{"formula": "amorphous La2Si2O7", "case": "Gd on La's site", "xc": "HSE06", "remark": "this method failed its lab check; a learned potential made the glass", "standard deviation of the (+1/0) charge transition level above the VBM across sites [eV]": 0.35}
{"formula": "amorphous Si42.86N57.14", "case": "platinum interstitial (Pt(i))", "xc": "HSE06", "remark": "this method failed its lab check in oxides; a learned potential made the glass", "standard deviation of the (+2/+1) charge transition level above the VBM across sites [eV]": 0.42, "standard deviation of the (+1/0) charge transition level above the VBM across sites [eV]": 0.35, "standard deviation of the (0/-1) charge transition level above the VBM across sites [eV]": 0.35, "standard deviation of the (+2/0) charge transition level above the VBM across sites [eV]": 0.14}
{"formula": "amorphous Zr33.33O66.67", "case": "thallium on the zirconium site (TlZr)", "xc": "HSE06", "remark": "this method failed its lab check; a learned potential made the glass", "standard deviation of the (0/-1) charge transition level above the VBM across sites [eV]": 0.26, "standard deviation of the (-1/-2) charge transition level above the VBM across sites [eV]": 0.57, "standard deviation of the (-2/-3) charge transition level above the VBM across sites [eV]": 0.40, "standard deviation of the (-1/-3) charge transition level above the VBM across sites [eV]": 0.42}
{"formula": "amorphous Hf16.67Si16.67O66.67", "case": "copper interstitial (Cu(i))", "xc": "HSE06", "remark": "this method failed its lab check; a learned potential made the glass", "standard deviation of the (+2/+1) charge transition level above the VBM across sites [eV]": 0.33, "standard deviation of the (+1/0) charge transition level above the VBM across sites [eV]": 0.37, "standard deviation of the (0/-1) charge transition level above the VBM across sites [eV]": 0.22, "standard deviation of the (+1/-1) charge transition level above the VBM across sites [eV]": 0.21}
{"formula": "amorphous Mg14.29Al28.57O57.14", "case": "zirconium on the aluminum site (ZrAl)", "xc": "HSE06", "remark": "this method failed its lab check; a learned potential made the glass", "standard deviation of the (+1/0) charge transition level above the VBM across sites [eV]": 0.24, "standard deviation of the (0/-1) charge transition level above the VBM across sites [eV]": 0.62, "standard deviation of the (+1/-1) charge transition level above the VBM across sites [eV]": 0.26}